Cr2Nb3WO12 (I41md)
functional: r2SCAN+U
remark: the magnetic order is undecided
magnetization M: 0.50 μB per atom

Pa$_2$UO$_7$ (R$\bar{3}$m)
functional: r2SCAN
magnetization M: 0.20 μB per atom

Sc$_2$WFe$_5$B$_2$ (P4/mbm)
functional: r2SCAN
magnetization M: 0.00 μB per atom

Sr2Mn4Si3Ge (Amm2)
functional: PBEsol
magnetization M: 0.77 μB per atom